DFT results

- hafnium aluminum oxide (Hf2AlO) in No. 194, constrained to the Ti2AlO lattice: HSE12 theoretical band gap 0.0 eV
- Sr2RhSbO6 in No. 14: HSE06 hybrid DFT theoretical band gap 2.0 eV
- Hf3ZrO8 in I-42m, -1% biaxial strain in the (001) plane: HSE06@PBE theoretical band gap 6.5 eV
- zinc telluride (ZnTe) in No. 181, under biaxial strain of -2.4% in the (11-20) plane: M05 theoretical band gap 1.9 eV; vs expt.: unstrained ZnTe (F-43m): band gap 2.28 eV (298 K)
- pyroxene-type FeGeO3: HSE06 hybrid DFT theoretical band gap 1.7 eV
- europium tantalum sulfide (EuTa2S6) in No. 2: r2SCAN meta-GGA theoretical band gap 0.0 eV
- Cs2LiPuCl6 in Fm-3m: r2SCAN+rVV10 theoretical band gap 1.1 eV
- potassium lithium copper bromide (KLiCuBr3) in No. 12: HSE06 hybrid DFT theoretical band gap 3.5 eV